HfCo5 (space group F-43m)
functional: r²SCAN
magnetisation: 1.21 T
spin polarisation at Fermi level: -53 %

Am3N2 (space group P-3m1)
functional: r2SCAN+rVV10
magnetisation: 2.50 T
spin polarisation at Fermi level: 85 %

MnSeF (space group P3m1)
functional: r2SCAN+rVV10
magnetisation: 0.89 T
spin polarisation at Fermi level: 100 %

Rh2CuZn (space group P4/mmm)
functional: r²SCAN
magnetisation: 0.21 T
spin polarisation at Fermi level: -23 %

TaNi9In2 (space group P4/mmm)
functional: r²SCAN
magnetisation: 0.056 T
spin polarisation at Fermi level: -73 %

ScCr2GeS6 (space group R3)
functional: r²SCAN
magnetisation: 0.33 T
spin polarisation at Fermi level: 49 %

NiH2P2O6·6H2O (space group P21/c)
functional: r2SCAN+U+rVV10
magnetisation: 0.093 T

Fe8Sn (space group I4/mmm)
functional: r²SCAN
magnetisation: 2.16 T
spin polarisation at Fermi level: -52 %

FeNi2Cu (space group I4/mmm)
functional: r²SCAN
magnetisation: 1.11 T
spin polarisation at Fermi level: -43 %

monoclinic Gd2W3O12
functional: r²SCAN
magnetisation: 0.69 T

K3U2VTe6 (space group C2/m)
functional: r2SCAN+rVV10
magnetisation: 0.23 T

Cs2NaEuF6 (space group Fm-3m)
functional: r²SCAN
magnetisation: 0.37 T

LaY6Sc2 (space group P-62m)
functional: r²SCAN
magnetisation: 0.18 T
spin polarisation at Fermi level: -7 %

AmClF2 (space group Cmcm)
functional: r²SCAN
magnetisation: 1.00 T

Fr2Pu3S6 (space group C2/m)
functional: r2SCAN+rVV10
magnetisation: 0.45 T
spin polarisation at Fermi level: 100 %

MnSn2F11 (space group C2)
functional: r2SCAN+U
magnetisation: 0.26 T

Y3ScRh (space group C2/m)
functional: r²SCAN
magnetisation: 0.082 T
spin polarisation at Fermi level: 11 %

EuMoF6 (space group R-3)
functional: r2SCAN+U
magnetisation: 0.77 T
spin polarisation at Fermi level: 100 %

K4EuP2S8 (space group Ibam)
functional: r2SCAN+rVV10
magnetisation: 0.21 T

Ba6NiCu (space group P-31c)
functional: r²SCAN
magnetisation: 0.013 T
spin polarisation at Fermi level: 1 %

BaY3(BO3)4 (space group R32)
functional: r²SCAN
magnetisation: 0.044 T
spin polarisation at Fermi level: -99 %

Rb4CaPu3O12 (space group Im-3m)
functional: r2SCAN+U
magnetisation: 0.22 T

BaSr7Cu3Co5O24 (space group Cm)
functional: r2SCAN+U
magnetisation: 0.39 T
spin polarisation at Fermi level: -45 %

TlCu4F7 (space group Immm)
functional: r2SCAN+U
magnetisation: 0.15 T
spin polarisation at Fermi level: -100 %